Computed values

r2SCAN+rVV10 run on Sm3ThAs4 (space group No. 65) finished: elongation of the equilibrium shape = 1.02, flatness of the equilibrium shape = 1.002, share of the equilibrium shape on its main form of face = 67 %, mean surface energy of the equilibrium shape = 0.92 J/m², formation energy of a 5 nm particle = -1.571 eV per atom, sphericity of the equilibrium shape = 0.81
r2SCAN meta-GGA run on Sc4TeSe3 (space group Pmmm) finished: elongation of the equilibrium shape = 1.24, flatness of the equilibrium shape = 1.129, share of the equilibrium shape on its main form of face = 46 %, mean surface energy of the equilibrium shape = 0.42 J/m², formation energy of a 5 nm particle = -1.558 eV per atom, sphericity of the equilibrium shape = 0.82
r2SCAN+rVV10 run on NiRh2Zn3 (space group No. 164) finished: elongation of the equilibrium shape = 1.01, flatness of the equilibrium shape = 1, mean surface energy of the equilibrium shape = 2.244 J/m², formation energy of a 5 nm particle = -0.168 eV per atom, sphericity of the equilibrium shape = 0.95
r2SCAN meta-GGA run on ScMg2Al (space group No. 47) finished: elongation of the equilibrium shape = 1.09, flatness of the equilibrium shape = 1.02, share of the equilibrium shape on its main form of face = 41 %, mean surface energy of the equilibrium shape = 1.20 J/m², formation energy of a 5 nm particle = -0.007 eV per atom, sphericity of the equilibrium shape = 0.96
r2SCAN meta-GGA run on Zr4ON3 (space group No. 65) finished: elongation of the equilibrium shape = 1.02, flatness of the equilibrium shape = 1.08, share of the equilibrium shape on its main form of face = 44 %, mean surface energy of the equilibrium shape = 1.644 J/m², formation energy of a 5 nm particle = -1.944 eV per atom, sphericity of the equilibrium shape = 0.88
r2SCAN meta-GGA run on ZrW2 (space group Fd-3m) finished: elongation of the equilibrium shape = 1, flatness of the equilibrium shape = 1, mean surface energy of the equilibrium shape = 3.159 J/m², formation energy of a 5 nm particle = 0.312 eV per atom, sphericity of the equilibrium shape = 0.98